{"formula": "In₅Hf₂", "sg": "P4/mbm, no. 127", "xc": "DFT (r2SCAN)", "magnetic moment per formula unit [μB]": 0.00}
{"formula": "B₃O₄F", "sg": "Cmc2₁, no. 36", "xc": "DFT (r2SCAN)", "magnetic moment per formula unit [μB]": 0.00}
{"formula": "Sr5Fe6O18", "sg": "P-6m2", "xc": "DFT (r2SCAN)", "magnetic moment per formula unit [μB]": 0.00}
{"formula": "Co₃FeY₂", "sg": "P6₃/mmc, no. 194", "xc": "hybrid DFT (HSE06)", "magnetic moment per formula unit [μB]": 5.62}
{"formula": "ZnAu₃Ag₄", "sg": "P4/mmm, no. 123", "xc": "DFT (r2SCAN)", "magnetic moment per formula unit [μB]": 0.00}
{"formula": "CdGaAlTe4", "sg": "I-4", "xc": "r2SCAN+rVV10", "magnetic moment per formula unit [μB]": 0.00}
{"formula": "Fe2Sn", "sg": "P63/mmc", "xc": "BEEF-vdW", "remark": "another spin order may be lower", "magnetic moment per formula unit [μB]": 4.28}
{"formula": "C₁₀H₁₂Cl₆FeO₈Ru₂", "sg": "P2₁/c, no. 14", "xc": "r2SCAN+U+rVV10", "magnetic moment per formula unit [μB]": 4.00}